First-principles data

Crystal; Space group; Theory; Cell volume (hexagonal axes, 24 atoms) [Å³]
SnGe5Si2; R3m; PET-MAD-S 1.6 (machine-learned potential); 568.1